{"formula": "Pb4As2S6ICl", "sg": "Pmn21", "xc": "r2SCAN+rVV10", "mean Bader charge (Pb) [e]": 1.12, "mean Bader charge (As) [e]": 0.80, "mean Bader charge (S) [e]": -0.80, "mean Bader charge (I) [e]": -0.52, "mean Bader charge (Cl) [e]": -0.71}
{"formula": "Sr3Ni2O6", "sg": "R-3c", "xc": "r2SCAN+U", "electron mass (in the ab plane) [m_e]": 6.7, "electron mass (along c) [m_e]": 8.0}
{"formula": "Sn2GeSi5", "sg": "P-42m", "xc": "HSE", "formation energy [eV per atom]": 0.1}
{"formula": "LaIrPd2Al4", "sg": "R-3m", "xc": "r²SCAN", "wavelength (dip in reflectance) [nm]": 600, "reflectance (dip in reflectance) [%]": 48}
{"formula": "HfPd5P", "sg": "P4/mmm", "xc": "r²SCAN", "elastic constant (C11) [GPa]": 236, "elastic constant (C12) [GPa]": 173, "elastic constant (C13) [GPa]": 145, "elastic constant (C33) [GPa]": 267, "elastic constant (C44) [GPa]": 56.6, "elastic constant (C66) [GPa]": 92.7}
{"formula": "ZnTa2O6", "sg": "P42/mnm", "xc": "r²SCAN", "lowest optical phonon at the zone centre (negative if imaginary) [cm⁻¹]": 28.61, "mean electronic relative permittivity": 5.095, "long-wavelength refractive index (mean over directions)": 2.257, "birefringence (extraordinary less ordinary index)": 0.079}
{"formula": "amorphous 39.5In2O3–45ZnO–15.5Al2O3 (mol%)", "xc": "r²SCAN", "remark": "a learned potential made the glass", "static dielectric constant": 13.6}
{"formula": "ZnSiAsP", "sg": "Cc", "xc": "r2SCAN shifted to the HSE06 gap", "refractive index at long wavelengths": 3.12, "electronic permittivity": 9.70, "refractive index at 589 nm": 3.48, "birefringence at long wavelengths": 0.013, "birefringence at 589 nm": 0.042, "onset of direct absorption at 1 per μm [eV]": 2.78}
{"formula": "Ga3AlN3As", "sg": "Cm", "xc": "r²SCAN", "mean distance from the N site to its 4 nearest neighbours [Å]": 1.997}
{"formula": "CaSc5Ag6", "sg": "Immm", "xc": "r²SCAN", "plasma frequency [eV]": 4.29, "rms Fermi velocity [×10⁵ m/s]": 4.46, "resistivity times mean free path [×10⁻¹⁶ Ω m²]": 12.6, "lowest plasma frequency [eV]": 3.97, "highest plasma frequency [eV]": 4.55, "resistivity times mean free path along best axis [×10⁻¹⁶ Ω m²]": 11.3}
{"formula": "AuSc3O6", "sg": "P-1", "xc": "HSE", "calculated band gap [eV]": 3.5}
{"formula": "Ca2Cu2ZnO2S2", "sg": "I4/mmm", "xc": "GGA-PBEsol", "lowest optical phonon at the zone centre (negative if imaginary) [cm⁻¹]": 66.96}
{"formula": "CsRbV2O6", "sg": "C2/c", "xc": "r2SCAN shifted to the HSE06 gap", "refractive index at 589 nm (at 5° from c)": 1.75, "refractive index at 589 nm (along b)": 1.85, "refractive index at 589 nm (nearly perpendicular to the bc plane)": 1.90}
{"formula": "V5C2", "sg": "C2/c", "xc": "r²SCAN", "bulk modulus [GPa]": 264}
{"formula": "NaLi2CrO4", "sg": "I-42m", "case": "P = 7.5 GPa", "xc": "r²SCAN", "magnetic moment [μB per atom]": 0.1}
{"formula": "MgHfN2", "sg": "R-3m", "case": "at a temperature of 600 K", "xc": "r²SCAN", "median free path (heat carriers) [nm]": 15, "median speed (heat carriers) [km/s]": 3.8, "median lifetime (heat carriers) [ps]": 4.0}
{"formula": "Ag2SiTe3", "sg": "Cc", "case": "positive charge carriers (holes)", "xc": "HSE06 with spin–orbit coupling", "Seebeck coefficient at 300 K (doping 1e+18 per cm³) [μV/K]": 407, "Seebeck coefficient at 300 K (doping 1e+19 per cm³) [μV/K]": 228, "Seebeck coefficient at 300 K (doping 1e+20 per cm³) [μV/K]": 105, "Seebeck coefficient at 300 K (doping 1e+21 per cm³) [μV/K]": 45}
{"formula": "AgAlSiSe4", "sg": "I-4", "xc": "r2SCAN+rVV10", "electron density of states mass [m_e]": 0.29, "effective density of conduction states at 300 K [per cm³]": 3.8e+18, "distance to the next conduction band [eV]": 0.33, "hole mass [m_e]": 1.1, "hole density of states mass [m_e]": 2.7, "effective density of valence states at 300 K [per cm³]": 1.1e+20}
{"formula": "CaAu2Ge", "sg": "Pnma", "xc": "r²SCAN", "resistivity times mean free path along worst axis [×10⁻¹⁶ Ω m²]": 25.2}
{"formula": "Sc2Mn3RhSi4", "sg": "P-4m2", "xc": "r²SCAN", "volume [Å³ per atom]": 15}
{"formula": "HfTi3N4", "sg": "Cmmm", "case": "(201) surface, ending in HfTi3N4 over HfTi3N4", "xc": "r²SCAN", "tensile surface stress averaged over directions [N/m]": 4.4}
{"formula": "Zr3Al", "sg": "Pmmn", "xc": "r²SCAN", "mean Bader basin volume (Zr) [Å³]": 20.4, "mean Bader basin volume (Al) [Å³]": 23.8}
{"formula": "Ag2SbTe5", "sg": "P-1", "xc": "r2SCAN+rVV10", "mean Bader charge (Ag) [e]": 0.14, "mean Bader charge (Sb) [e]": 0.37, "mean Bader charge (Te) [e]": -0.13}
{"formula": "Na2Cu(C5O5)2·6H2O", "sg": "P-1", "xc": "r2SCAN+rVV10", "electron effective mass [electron masses]": 18.00}
{"formula": "SnS2(0001)/SnTe(100)", "xc": "r2SCAN+rVV10", "work of separation [J/m²]": 0.37, "shortest distance across [Å]": 3.32, "interface dipole [eV]": 0.99}
{"formula": "orthorhombic BaTiO3", "case": "vacant O site (Va_O), Wyck. 4e, frac. coords [0.5, 0.24, 0.27]", "xc": "HSE", "remark": "further charges may be stable; By its imaginary polar vibration the perfect crystal would distort at 0 K, and these numbers are for the undistorted form", "zero phonon line (hole capture at charge +1) [eV]": 3.34, "relaxation energy (hole capture at charge +1) [eV]": 1.03, "mean phonon energy (hole capture at charge +1) [meV]": 70, "lower bound on the Huang Rhys factor (hole capture at charge +1)": 14.7, "classical barrier to nonradiative capture (hole capture at charge +1) [eV]": 1.30, "emission peak if radiative (hole capture at charge +1) [eV]": 2.31}
{"formula": "Cd6S5Se", "sg": "P31m", "xc": "DFT-LDA", "remark": "doubtful: it includes the strain energy of another functional's geometry", "formation energy [eV per atom]": -0.6}
{"formula": "TlCuMnS3", "sg": "P21/m", "xc": "r²SCAN", "plasma frequency [eV]": 1.91, "rms Fermi velocity [×10⁵ m/s]": 3.02, "resistivity times mean free path [×10⁻¹⁶ Ω m²]": 44.0, "lowest plasma frequency [eV]": 0.97, "highest plasma frequency [eV]": 2.64, "resistivity times mean free path along best axis [×10⁻¹⁶ Ω m²]": 24.2}
{"formula": "ZnIrAsO6", "sg": "P-31c", "xc": "r²SCAN", "rms displacement along one axis at 0 K (Zn) [Å]": 0.044, "rms displacement along one axis at 0 K (Ir) [Å]": 0.026, "rms displacement along one axis at 0 K (As) [Å]": 0.034, "rms displacement along one axis at 0 K (O) [Å]": 0.052}
{"formula": "Y8CP3S3", "sg": "R-3m", "xc": "r²SCAN", "permittivity at 633 nm (ε1)": 3.1, "permittivity at 633 nm (ε2)": 2.7}
{"formula": "Rh3AsP", "sg": "I212121", "case": "under biaxial strain of +0.8% in the (100) plane", "xc": "GGA-PBEsol", "volume [Å³ per atom]": 14}
{"formula": "Y2SeS2", "sg": "Immm", "case": "positive charge carriers (holes)", "xc": "r2SCAN with spin–orbit coupling", "Seebeck coefficient at 600 K (doping 1e+18 per cm³) [μV/K]": 665, "Seebeck coefficient at 600 K (doping 1e+19 per cm³) [μV/K]": 467, "Seebeck coefficient at 600 K (doping 1e+20 per cm³) [μV/K]": 275, "Seebeck coefficient at 600 K (doping 1e+21 per cm³) [μV/K]": 119}